r2SCAN+U gives monoclinic NbCoLaCaO$_6$ (space group Pc) an isochoric heat capacity (50 K) of 31 J/(mol K), an isochoric heat capacity (100 K) of 88 J/(mol K), an isochoric heat capacity (200 K) of 165 J/(mol K), an isochoric heat capacity (298 K) of 201 J/(mol K), an isochoric heat capacity (600 K) of 235 J/(mol K) and an isochoric heat capacity (1000 K) of 244 J/(mol K).

r2SCAN+rVV10 gives amorphous aluminum silicon yttrium oxynitride (Al$_{0.45}$Si$_{0.3}$Y$_{0.25}$O$_{1.37}$N$_{0.187}$) (remark: a learned potential made the glass) a vibrational entropy at 300 K of 1.82 k_B per atom and a zero-point energy of 88.6 meV/atom.

r2SCAN predicts that orthorhombic RhEu$_2$La (space group Cmcm) has an energy above hull of 0.0 meV/atom, a cohesive energy of 3.84 eV/atom, a states at Fermi level of 0.59 per eV per atom, an unenhanced Sommerfeld coefficient of 5.56 mJ/(mol K²) and a density of 6.95 g/cm³.

r2SCAN gives tetragonal AlFe$_2$Ge (space group P4/mmm) an energy above hull of 191 meV/atom, a cohesive energy of 4.18 eV/atom, a states at Fermi level of 0.65 per eV per atom, an unenhanced Sommerfeld coefficient of 6.08 mJ/(mol K²) and a density of 7.14 g/cm³.

r2SCAN predicts that HfTi2B6 (space group P6/mmm) has an energy above hull of 23 meV/atom, a cohesive energy of 6.95 eV/atom, a states at Fermi level of 0.11 per eV per atom, an unenhanced Sommerfeld coefficient of 2.34 mJ/(mol K²), a density of 6.94 g/cm³ and a formation energy with spin-orbit coupling of -1.078 eV/atom.

r2SCAN predicts that cubic AuCo$_4$Zr (space group F$\bar{4}$3m) has an energy above hull of 46 meV/atom, a cohesive energy of 4.86 eV/atom, a states at Fermi level of 1.01 per eV per atom, an unenhanced Sommerfeld coefficient of 14.34 mJ/(mol K²), a density of 10.79 g/cm³ and a formation energy with spin-orbit coupling of -0.202 eV/atom.

PBEsol+DMFT predicts that cubic NiSi$_2$ (space group Fm$\bar{3}$m) has an electronic heat capacity coefficient γ of 2.085 mJ/(mol K²).

r2SCAN predicts that tetragonal Pt$_2$RhCr (space group I4/mmm) has an energy above hull of 47 meV/atom, a cohesive energy of 5.33 eV/atom, a states at Fermi level of 1.07 per eV per atom, an unenhanced Sommerfeld coefficient of 10.12 mJ/(mol K²), a density of 15.7 g/cm³ and a formation energy with spin-orbit coupling of -0.261 eV/atom.

r2SCAN predicts that Y2Co3Ge (space group R-3m) has an energy above hull of 166 meV/atom, a cohesive energy of 4.67 eV/atom, a states at Fermi level of 0.68 per eV per atom, an unenhanced Sommerfeld coefficient of 9.60 mJ/(mol K²) and a density of 7.13 g/cm³.

PBEsol+DMFT predicts that tetragonal Al$_3$AgNiCo (space group I4/mmm) (I4/mmm-ordered, unlike-pair fraction 100%) has an electronic heat capacity coefficient γ of 9.792 mJ/(mol K²).

r2SCAN+rVV10 gives trigonal Pd$_2$Te$_3$ (space group P$\bar{3}$m1) an isochoric heat capacity (50 K) of 59.5 J/(mol K), an isochoric heat capacity (100 K) of 100.0 J/(mol K), an isochoric heat capacity (200 K) of 117.5 J/(mol K), an isochoric heat capacity (298 K) of 121.5 J/(mol K), an isochoric heat capacity (600 K) of 124.0 J/(mol K) and an isochoric heat capacity (1000 K) of 124.5 J/(mol K).

r2SCAN gives orthorhombic Al$_2$Pt$_5$Sr (space group Immm) an energy above hull of 59 meV/atom, a cohesive energy of 5.59 eV/atom, a states at Fermi level of 0.29 per eV per atom, an unenhanced Sommerfeld coefficient of 5.44 mJ/(mol K²), a density of 13.14 g/cm³ and a formation energy with spin-orbit coupling of -0.875 eV/atom.